Simulation summary

Formula; Symmetry; Theory; Remark; Magnetic moment [μB/formula unit]
manganese oxide Mn2O3; C2/c, no. 15; r2SCAN+U+rVV10; -; 0.00
cesium rubidium rhodium oxide Cs2Rb2RhO4; Cm, no. 8; PBEsol; another spin order may be lower; 3.00
intermetallic Sc2Mg; I4/mmm, no. 139; r2SCAN; -; 1.13
BaNi2N2O8; R-3; PBEsol; -; 0.00
yttrium tungsten oxide Y2WO6; I-42m, no. 121; r2SCAN; -; 0.00
manganese phosphide Mn3P; P6322, no. 182; HSE06; not the ground state; 9.31
Ba2Co3As2P2; Ibam, no. 72; PBE; -; 0.00
scandium telluride Sc7Te; Cmcm, no. 63; r2SCAN; -; 0.00
tantalum manganese iron boride Ta2MnFe5B2; P4/mbm, no. 127; PBE; -; 0.00
calcium gallium antimonide CaGaSb2; Cm, no. 8; r2SCAN; -; 0.00
Ba5SiO4Br6; C2/c, no. 15; r2SCAN+rVV10; -; 0.00
ZrSeS; Imma, no. 74; r2SCAN+rVV10; -; 0.00